First-principles data

r2SCAN gives Y2PdZn2 (C2/m, #12) an unscreened Drude plasma energy of 3.28 eV, a lowest bare plasma energy over all polarisations of 2.21 eV, a first (lowest) plasmon energy of 12.61 eV, a localized surface plasmon resonance quality factor −ε1/ε2 at 633 nm of 0.86, a solar absorptance αs (opaque) of 35 % and a daylight transmittance of a 10 nm film of 38 %.